We ran r2SCAN+U on manganese metasilicate clinopyroxene and found that its magnetic moment per formula unit is 0.00 μB. When AlTi6N4 [P63/mmc] is calculated with r2SCAN meta-GGA (remark: the magnetic order is undecided), the net moment per formula unit is 0.51 μB. We ran r2SCANh on Cu16B15AsSe16S16 [P1] and found that its total magnetic moment is 0.00 μB per formula unit. We ran r2SCAN meta-GGA on Li5TiAg4 [P4/nmm] and found that its magnetic moment is 0.00 μB/formula unit.